Simulation summary

At the DFT-r2SCAN level, ZnRh2Se4 (C2/m) shows an average distance from the Zn site to its 8 nearest neighbors of 2.685 angstrom.
According to DFT-r2SCAN, BaMnSe2 (P21/c) has a mean Mn spin magnetic moment including the spin polarization it induces of 4.86 Bohr magnetons.
At the GW (G0W0 from PBEsol) level, CaCdHf2O6 (Imm2) shows a theoretical E_g^dir of 4.175 eV.
At the DFT-r2SCAN level, Mg3NiPt2 (Cmmm, no. 65) shows a V_zz at the Ni nucleus of 1.94 ×10²¹ V/m², an EFG asymmetry parameter η at the Ni site of 0.07, an absolute value of eQV_zz/h at the nickel nucleus of 7.59 MHz and a highest NQR transition frequency for Ni of 3.80 MHz.
According to r2SCAN+rVV10 with HSE06 band edges, a Cr-for-Mg substitution in MgInAlTe4 (I-4, no. 82) (in the growth that favours it most) has a ΔE_f(q = +3) with the Fermi energy at the VBM of 1.02 eV, a ΔE_f(q = +2) with the Fermi energy at the VBM of 0.33 eV, a ΔE_f(q = +1) with the Fermi energy at the VBM of 0.29 eV, a ΔE_f(q = 0) with the Fermi energy at the VBM of 0.79 eV and a ΔE_f(q = -1) with the Fermi energy at the VBM of 2.21 eV.
At the r2SCAN+rVV10 level, FrAgS (Cmcm, no. 63) shows a hole mass along the a-axis of 0.77 m0, an effective hole mass along the crystallographic c axis of 0.96 m0 and a m_h* along b of 5.9 m0.
According to r2SCAN+rVV10, the (11-20) surface of Rb2LiCoCl6 (P-3m1) (13.7 Å film) has a theoretical E_g^dir of 1.463 eV.
According to DFT-r2SCAN, ZrRh5Al4 (P4/mmm, no. 123) has an imaginary part of the interband dielectric function at 3 eV of 12 and an imaginary part of the interband dielectric function at 5 eV of 7.5.
At the r2SCAN+rVV10 level, LiAu3TiTe4 (P-43m, no. 215) shows a theoretical minimum vertical gap between the valence and conduction bands of 1.28 eV and a theoretical E_gap with SO coupling of 1.05 eV.
At the r2SCAN+rVV10 level, defect chalcopyrite HgGa2Se4 (at 600 K) shows a cubic anharmonicity of the forces at classical thermal amplitudes as a percentage of the harmonic term of 28, a four-phonon share of heat-carrying phonon scattering in per cent of 25 and a 100 × κ_C/(κ_P + κ_C) of 10.
According to DFT-r2SCAN, ZnGeP (C2/m, no. 12) has an energy above the convex hull of 72 meV per atom, a cohesive energy per atom of 3.05 eV/atom and a density of 4.80 g cm⁻³.
According to rigid-ion Morse (force field), Zn2SiO4 (I-42m) has a lowest zone-center optical phonon frequency (negative if imaginary) of 190.9 cm^-1.
At the LAK level, TiSeSN3Cl2 (P-1, no. 2) (remark: doubtful: it includes the strain energy of another functional's geometry) shows an E_f of -0.50 eV/atom.
According to HSE06 + spin-orbit coupling, an In0.1875Al0.125Ga0.6875As/In0.1875Al0.5Ga0.3125As0.8125Sb0.1875 heterostructure on GaAs(001) has a conduction-band offset (second layer minus the first layer) of 0.341 eV, a valence-band offset (first layer minus the second layer) of -0.0902 eV, a theoretical band gap E_g of the first layer of 1.23 eV and a theoretical band gap E_g of the second layer of 1.48 eV.
According to DFT-r2SCAN, FrK2CoO2 (I4/mmm) has an energy above the convex hull of 0.0 meV per atom, a density of 4.74 g cm⁻³ and a formation energy per atom including spin-orbit coupling of -1.192 eV/atom.
According to r2SCAN+rVV10, cubic cobalt disilicide (110) deposited on orthorhombic germanium selenide (001) has a shortest nearest-neighbour distance across the interface of 2.25 angstrom and an interfacial dipole of 0.703 eV.
According to PET-OMat-S (machine-learned potential), NbCoSi2 (P4/nmm, no. 129) has a single-crystal elastic constant C44 of 131.2 GPa, a Poisson's ratio (Hill) of 0.236, a speed of sound (longitudinal, polycrystalline) of 7.093 km s⁻¹, an isotropic aggregate V_S of 4.171 km s⁻¹ and a θ_D from the mean sound velocity of 572.8 K.
According to DFT-r2SCAN, Hf2TaGe6 (C222, no. 21) has a volume of 17.0 Å3/atom.
At the DFT-HSE06 level, CaGdAl3O7 (P2_1, no. 4) shows a theoretical minimum vertical gap between the valence and conduction bands of 6.07 eV.
At the DFT-r2SCAN level, the (1 0 0) facet of antiferrodistortive EuTiO3 (remark: on (100), N next to Eu and Ti, H to O) shows a NH3 dissociation barrier relative to the adsorbed molecule at the r2SCAN level of 0.47 eV and a r2SCAN TS energy for NH3 dissociation relative to the gas-phase molecule and clean surface of -0.59 eV.
According to r2SCAN with HSE06 band edges, a Sb-for-Si substitution in FeSi-type RuSi (P2_13, no. 198) (remark: further charges may be stable) has a no. of unpaired electrons for defect charge +1 of 0.00 and a no. of unpaired electrons for defect charge 0 of 1.
According to DFT-HSE06, Eu on Ca's site in Sr3CaHf4O12 (Pm) has a (+1/0) donor level above the valence band of 3.16 eV and a donor ionization energy (+1/0) of 2.74 eV.
According to r2SCAN with HSE06 band edges, an Al-for-Ti substitution in ZnTi(BO3)2 (P2_1/c, no. 14) (remark: further charges may be stable) has an E_ZPL (electron capture, initial charge 0) of 3.10 eV, an E_rel (e⁻ capture at q = 0) of 1.14 eV, a ⟨ħω⟩ (e⁻ capture, initial q = 0) of 90 meV, a HR factor S, lower limit (e⁻ capture, charge state 0) of 12.6, a classical barrier height E_b for radiationless electron capture at defect charge 0 of 0.84 eV and an emission peak energy for radiative electron capture in charge state 0 of 1.96 eV.
At the r2SCAN+rVV10 shifted to the HSE06 gap level, SrGa2Se4 (I422) shows a long-wavelength limit of the optical refractive index n_∞ of 2.43, an optical permittivity ε_opt of 5.90, a RI at 589 nm of 2.57, a birefringence Δn at long wavelengths of 0.199, a double refraction for 589 nm light of 0.237 and an Abbe value of 14.